Crystal	Symmetry	Theory	Remark	Result
orthorhombic Mg2TaIr3	Cmmm, orthorhombic	r2SCAN	-	total magnetic moment 0.00 μB/formula unit
Bi2MnAlO6	R3	LAK	another spin order may be lower	magnetic moment 4.0 μB/formula unit
PbMgGeO4	Pnma	r2SCAN+rVV10	-	total magnetic moment 0.00 μB per formula unit
tetragonal La5Fe2Cu	I4/mcm, tetragonal	r2SCAN	-	total magnetic moment 0.00 μB per formula unit
cubic ZnMn2S4	Fd-3m, cubic	r2SCAN	-	total spin moment 8.00 μB per formula unit
hexagonal Rb2K4O	P-6m2, hexagonal	r2SCAN	-	magnetic moment 0.00 μB per formula unit
rhombohedral NaAgPb2F6	R3, rhombohedral	r2SCAN	-	total spin moment 0.00 μB per formula unit
rhombohedral ScAlN2	R-3m, rhombohedral	HSE06	-	total spin moment per formula unit 0.00 μB
monoclinic RbFeP2O7	P2_1/c, monoclinic	r2SCAN+U	-	total spin moment 0.00 μB per formula unit
cubic BeH2	I-43m, cubic	r2SCAN	-	magnetic moment 0.00 μB/formula unit
Cd(BF4)2	I4/m	r2SCAN0	-	total spin moment 0.00 μB per formula unit
trigonal CoAg2Cu5	P3m1, trigonal	r2SCAN	another spin order may be lower	net magnetic moment 1.88 μB per formula unit